RbPuNbO6 [C2] by DFT (r2SCAN) -> Nv at 300 K 8.3e+20 cm^-3, energy offset ΔE to the next same-spin valence band 0.31 eV, energy distance to the opposite-spin VBM 0.72 eV
H4 N1 O7 P2 Yb1 [P2₁/c, #14] by DFT (r2SCAN) -> Nv at 300 K 7.6e+20 cm^-3, energy offset ΔE to the next same-spin valence band 0.00 eV, energy distance to the opposite-spin VBM 0.36 eV
BaPuS3 [Pnma] by r²SCAN+rVV10 -> Nv at 300 K 3.3e+19 cm^-3, energy offset ΔE to the next same-spin valence band 0.00 eV, energy distance to the opposite-spin VBM 0.64 eV
Cr1 O6 Y3 [R-3, #148] by r²SCAN+U -> Nv at 300 K 5.4e+20 cm^-3, energy offset ΔE to the next same-spin valence band 0.00 eV, energy distance to the opposite-spin VBM 1.14 eV